[DFT (PBEsol)] InGa₃N₂As₂ (Cmm2): cell parameter a = 7.159 Å, cell length b = 7.445 Å, unit cell dimension c = 5.251 Å, D_calc = 5.955 g/cm3, mean distance to the closest neighbouring atom = 2.149 Å
[DFT (r2SCAN)] Ni₈In₂Bi (P4/mmm): cell parameter a = 3.691 Å, unit cell dimension c = 11.10 Å